{"compound": "Rb2TiAl2P4", "space_group": "P42/mcm", "method": "r2SCAN+rVV10", "unit cell volume [Å³]": 452.3, "number of formula units Z": 2}